formula; space group; system; functional; remark; result
BaIrZn2Sn; P4/mmm, no. 123; 193Ir Mössbauer spectrum; DFT-r2SCAN; -; Ir isomer shift relative to Ir metal -0.05 mm/s
C7H4OBr2; P2_1/m, no. 11; -; r²SCAN+rVV10 shifted to the HSE06 gap; -; "calculated absorption onset relative to the band gap 0.48 eV; threshold energy for direct absorption of 10 per micrometer 3.24 eV; direct optical absorption coefficient α at λ = 589 nm 0.00 per μm; ideal solar cell efficiency for a 0.5 μm thick absorber with direct absorption only 3.9 %"
413 MAX phase AlTi4N3(0001) on top of orthorhombic NdRhO3(100); -; -; r²SCAN+rVV10; this method failed a lab check: work of separation; work of interfacial separation 6.10 J m⁻²
Pd2AsO6; P42/mnm; -; DFT-r2SCAN; -; "wavelength of the reflectance dip 610 nm; dip reflectance 22 %"